Calculated properties

| formula | space group | lab value | functional | result |
|---|---|---|---|---|
| SnVO(PO4) | P-1 | - | r2SCAN | computed minimum vertical gap between the valence and conduction bands 0.42 eV |
| lutetium orthotantalate (LuTaO$_{4}$) | P2$_{1}$2$_{1}$2 | - | r2SCAN | computed minimum vertical gap between the valence and conduction bands 3.62 eV |
| RaThBr$_{6}$ | Cmme | - | HSE06 | computed minimum vertical gap between the valence and conduction bands 4.26 eV |
| Li2ZnGeSe4 | I-4 | Li2ZnGeSe4 (monoclinic, Pc): band gap 2.5 eV (approximate value), density 4.193 g/cm³ (calculated from X-ray cell) | HSEsol | computed minimum vertical gap between the valence and conduction bands 2.94 eV; mass density 4.26 g/cc; formation energy with respect to competing phases -20 meV/atom |
| PdF2 | I41/amd | PdF2 (phase not stated): density 5.76 g/cm³ | PBE0 | computed minimum vertical gap between the valence and conduction bands 4.45 eV; mass density 5.16 g/cc |
| ThO2 | Fm-3m | band gap 5.75 eV | HSE06 | computed minimum vertical gap between the valence and conduction bands 6.22 eV |
| Li₂PdI₆ | C2/m, monoclinic | - | HSE06 | computed minimum vertical gap between the valence and conduction bands 1.71 eV |
| CsRb$_{2}$BiF$_{6}$ | Pmmm | - | HSE06 | computed minimum vertical gap between the valence and conduction bands 6.23 eV; mass density 5.01 g/cc |
| Li$_{2}$PdF$_{5}$ | I4/m | - | r2SCAN | computed minimum vertical gap between the valence and conduction bands 1.14 eV |
| Sr$_{3}$In$_{2}$Si$_{3}$O$_{12}$ | Ia$\bar{3}$d | - | r2SCAN | computed minimum vertical gap between the valence and conduction bands 4.14 eV |
| Li$_{2}$Be(CO$_{3}$)$_{2}$ | P1 | - | HSE06 | computed minimum vertical gap between the valence and conduction bands 6.91 eV; mass density 2.23 g/cc |
| Zn$_{3}$InGaO$_{6}$ | R3m | - | HSE06 | computed minimum vertical gap between the valence and conduction bands 2.80 eV |